Formula	Space group	Theory	Remark	Result
URhIn	P-62m	HSE06 hybrid DFT	other calculations of this phase find no net moment	net magnetic moment 2.40 μB per formula unit
Ru3Mn3AsP2	P-62m	DFT (PBE)	another spin order may be lower	total magnetic moment 11.28 μB per formula unit
RuZnO4	Cmmm	r2SCAN meta-GGA	-	net magnetic moment 0.00 μB per formula unit
RuMoP	Pnma	r2SCAN meta-GGA	-	magnetic moment 0.00 μB per formula unit
CsBaAsP6	P1	r²SCAN+rVV10	-	net magnetic moment per formula unit 0.00 μB
Zr3Rh2PtSn3	P-62m	r2SCAN meta-GGA	-	magnetic moment 0.00 μB/formula unit
rutile vanadium dioxide	-	DFT (PBEsol)	-	magnetic moment 1.0 μB per formula unit
B2 NiMn	Pm-3m	DFT (PBE)	-	magnetic moment 4.37 μB per formula unit
MoSi63	P-43m	r2SCAN meta-GGA	-	magnetic moment per formula unit 0.00 μB
PbAsO3Cl	R-3	HSE06+D3	-	net magnetic moment per formula unit 0.00 μB
MnFeNi6	P4/mmm	DFT (PBEsol)	-	total magnetic moment 9.88 μB per formula unit
FeBiSr2O6	Fm-3m	r²SCAN+U	-	net moment 0.00 μB per formula unit
InF (indium monofluoride)	Pbcm	r²SCAN+rVV10	-	magnetic moment 0.00 μB/formula unit
ZnMnSe2	R-3m	DFT (PBEsol)	not the ground state	total spin moment per formula unit 4.83 μB
RuSmGe	P4/nmm	HSE06 hybrid DFT	other calculations of this phase find no net moment	magnetic moment 6.01 μB/formula unit
Pt2CaBa3O9	P-3m1	r2SCAN meta-GGA	-	net moment 2.00 μB per formula unit
NiPt2Co2Fe5	P4/mmm	DFT (PBEsol)	another spin order may be lower	net magnetic moment per formula unit 18.20 μB
Co7Al2Ru3	P3m1	r2SCAN meta-GGA	another spin order may be lower	total magnetic moment 11.57 μB/formula unit
InNaGe2O6 pyroxene	-	HSE06 hybrid DFT	-	magnetic moment per formula unit 0.00 μB
Cu2(SO4)3	C2/c	r2SCAN meta-GGA	-	total spin moment per formula unit 0.00 μB
IrFeMgS4	Imma	r2SCAN meta-GGA	-	magnetic moment 0.00 μB/formula unit
WMo2N6	R-3m	r2SCAN meta-GGA	-	total spin moment per formula unit 0.00 μB
Bi2SnCs5P	Pnma	r²SCAN+rVV10	-	magnetic moment 0.00 μB per formula unit
CdP8Te	P2	r²SCAN+rVV10	-	total spin moment 0.00 μB per formula unit
TiO(NO3)2 (titanyl nitrate)	P2_1/c	r²SCAN+rVV10	-	magnetic moment 0.00 μB/formula unit
GaAsO4	P21/c	r2SCAN meta-GGA	-	total magnetic moment 0.00 μB/formula unit
NaTl	Fd-3m	r2SCAN meta-GGA	-	net moment 0.00 μB per formula unit
V5O6	Cm	HSE06 hybrid DFT	-	total magnetic moment 1.00 μB per formula unit
ZrCuRbS3	Cmcm	r2SCAN meta-GGA	-	net magnetic moment per formula unit 0.00 μB
VIn3O6	Ibca	r²SCAN+U	-	total magnetic moment 0.00 μB/formula unit
CuB2S4O16	P-1	r2SCAN meta-GGA	-	total spin moment 1.00 μB/formula unit
pyrite-type CdS2	-	r2SCAN meta-GGA	-	magnetic moment 0.00 μB/formula unit